Task: estimate the r2SCAN result for Tb$_2$CoGa$_8$ (P4/mmm).
Answer: unscreened Drude plasma energy 5.12 eV, smallest eigenvalue of the unscreened plasma frequency tensor 3.29 eV, lowest plasmon frequency 14.73 eV, negative of the ratio of the real to the imaginary part of the permittivity at 633 nm 0.14, solar absorptance α$_s$ (opaque) 36 % and visible light transmittance of a 10 nm film 15 %

Task: estimate the r2SCAN result for the (011) surface of Hf$_3$C$_2$N (Immm) (terminated by a half-occupied layer of N, with Hf beneath).
Answer: vacuum work function 3.6 eV

Q: What does r²SCAN+rVV10 shifted to the HSE06 gap give for C24H34N2O10 (P-1)?
A: The refractive index n (λ → ∞) is 1.66, the high-frequency relative permittivity is 2.77, the refractive index at 589 nm is 1.70, the long-wavelength birefringence is 0.180, the birefringence Δn at 589 nm is 0.219 and the Abbe coefficient is 24.

Task: estimate the r²SCAN+U result for Y$_2$NiTiO$_6$ (P2$_1$/c) (300 K).
Answer: 50% thermal conductivity accumulation frequency at 100 nm grain size 85 cm^-1 and 90% thermal conductivity accumulation frequency at 100 nm grain size 259 cm^-1

Task: estimate the r²SCAN+rVV10 result for Ag2BiTe3 (Cmcm).
Answer: Ag 4d partial density of states at the Fermi level per eV per Ag atom 0.21, Bi 6s partial density of states at the Fermi level per eV per Bi atom 0.041, Bi 6p partial density of states at the Fermi level per eV per Bi atom 0.29, Te 5s partial density of states at the Fermi level per eV per Te atom 0.018 and Te 5p partial density of states at the Fermi level per eV per Te atom 0.74

Q: What does r²SCAN+rVV10 give for KBiMgS$_3$ (P2$_1$/m)?
A: The energy above the hull (EAH) is 82 meV/atom, the energy of cohesion is 3.54 eV atom⁻¹, the ρ is 3.63 g/cm3 and the formation energy per atom including spin-orbit coupling is -1.065 eV atom⁻¹.

Q: What does r²SCAN+rVV10 give for Tl (0001)/Mo-terminated MoC (0001)?
A: The W$_{sep}$ is 2.11 J/m^2, the work of adhesion (limited to the metal's work of cohesion) is 0.94 J/m^2, the contact angle θ is 0 ° and the interface spacing is 2.51 Å.

Q: What does r2SCAN give for Mg$_4$Zn$_2$In (R$\bar{3}$m)?
A: The mean ε2 over 800–2500 nm (interband only, no Drude term) is 56.